{"formula": "half-Heusler MnPtSb", "xc": "r²SCAN", "total magnetic moment per formula unit [μB]": 4.15}
{"formula": "Ge3SiO8", "sg": "P3221", "xc": "r²SCAN", "net magnetic moment [μB per formula unit]": 0.00}
{"formula": "ZnGa2SnN4", "sg": "Pc", "xc": "r2SCANh", "total spin moment per formula unit [μB]": 0.00}
{"formula": "Rb2CuFeF6", "sg": "I4/mmm", "xc": "r2SCAN+U", "remark": "the magnetic order is undecided", "magnetic moment [μB per formula unit]": 0.00}
{"formula": "SnSiP2", "sg": "I-42d", "xc": "HSE06", "magnetic moment per formula unit [μB]": 0.00}
{"formula": "TaIrSi", "sg": "Pnma", "xc": "r²SCAN", "net magnetic moment [μB/formula unit]": 0.00}
{"formula": "Pb2Os(CN)6", "sg": "P-3", "xc": "r2SCAN+rVV10", "magnetic moment [μB/formula unit]": 0.00}
{"formula": "TiNb3Co8", "sg": "P-4m2", "xc": "LDA", "remark": "another spin order may be lower", "magnetic moment [μB per formula unit]": 0.51}
{"formula": "SrB2S4", "sg": "R3c", "xc": "r²SCAN", "total spin moment [μB/formula unit]": 0.00}
{"formula": "Hf3NbCo8", "sg": "R3m", "xc": "r²SCAN", "magnetic moment [μB per formula unit]": 9.25}
{"formula": "silver tungsten sulfide", "sg": "I-42m", "xc": "r2SCAN+rVV10", "total magnetization per formula unit [Bohr magnetons]": 0.00}
{"formula": "Ti2MnFePt2Al2", "sg": "P-4m2", "xc": "LDA", "remark": "other calculations of this phase find no net moment", "total spin moment [μB per formula unit]": 0.84}
{"formula": "CsRbAu", "sg": "R3m", "xc": "r2SCAN+rVV10", "remark": "the magnetic order is undecided", "total magnetic moment [μB/formula unit]": 0.40}
{"formula": "La2AlNiO6", "sg": "C2/m", "xc": "LDA", "net moment per formula unit [μB]": 1.0}
{"formula": "Ag2HfSiO5", "sg": "Pna21", "xc": "r2SCAN+rVV10", "net moment [μB/formula unit]": 0.00}
{"formula": "GaSnTaO6", "sg": "P-1", "xc": "r2SCAN+rVV10", "net magnetic moment [μB per formula unit]": 0.00}